Computed values

YSc3Al4 (Im-3m) by WC (remark: doubtful: it includes the strain energy of another functional's geometry) -> energy of mixing ΔE<sub>mix</sub> (reference states: YAl and ScAl, both in space group Pm-3m) 28.46 meV per atom